DFT results

r2SCAN meta-GGA run on SrPd5Pt3TlSi8 in P1 finished: unit cell volume (18 atoms) = 322.2 Å³
DFT (PBEsol) run on Ta3Hf2N4 in P-3m1 finished: unit cell volume (9 atoms) = 106.3 Å³
DFT (PBEsol) run on Ga2InScO6 in R3 finished: unit cell volume (hexagonal axes, Z = 3) = 325.4 Å³
DFT-LDA run on ZnIn3BiTe4 in P1 finished: unit cell volume (Z = 1) = 298.4 Å³
DFT-LDA run on ZrHfY in P3m1 finished: unit cell volume (Z = 1) = 69.94 Å³
vdW-DF-C09 run on IrF3 in R-3c finished: unit cell volume (hexagonal axes, Z = 6) = 282.0 Å³
DFT (PBEsol) run on ZrScN2 in R-3m finished: unit cell volume (hexagonal axes) = 137.5 Å³, number of atoms in the cell = 12, volume per atom = 11.46 Å³
DFT (PBE) run on FeMnSr2O6 in Fm-3m finished: unit cell volume (Z = 4) = 463.3 Å³